Simulation summary

compound	space group	method	remark	result
rhombohedral As2 Ba1 Ga2 O7	R32	r2SCAN meta-GGA	signs depend on the cell's orientation	ions' part of the Pockels coefficient (r11) 1.32 pm/V; ions' part of the Pockels coefficient (r41) -0.28 pm/V
Bi12SnO20	I23	r2SCAN meta-GGA	signs depend on the cell's orientation	ions' part of the Pockels coefficient (r41) 2.15 pm/V